Computed values

With r²SCAN+rVV10, we obtain for Ag3KSe2 (No. 12) a unit cell volume of 278.6 Å³, a number of formula units Z of 2 and a volume per atom of 23.22 Å³.
Calculations on Rh2RuY3 (No. 123) with r²SCAN yield a cell volume of 118.6 Å³, a number of atoms in the cell of 6 and a volume per atom of 19.77 Å³.
With WC, we obtain for chalcopyrite CaGeN2 a volume of the unit cell (Z = 4) of 209.9 Å³.
Calculations on ZnMgAs2 (No. 19) with r²SCAN yield a volume of the conventional unit cell of 332.6 Å³ and a number of formula units Z of 4.